Crystal, Symmetry, Theory, Directionally averaged linear coefficient of thermal expansion (CTE) at room temperature [10⁻⁶/K], Average Grüneisen parameter at room temperature, C_p(300 K) [J/(mol K)], Standard entropy at 298.15 K [J/(mol K)]
Al3Hf, Fmmm, DFT-PBEsol, 10.06, 1.530, 92.00, 106.64
Sc3TiRu4, Im-3m, PET-OMAD-S (machine-learned potential), 9.071, 1.682, 188.40, 241.76
VMn, Pm-3m, DFT-PBEsol, 6.458, 1.595, 44.76, 44.60
Y3ScNi4Bi4, P-43m, DFT-PBEsol, 11.41, 1.691, 291.8, 438.4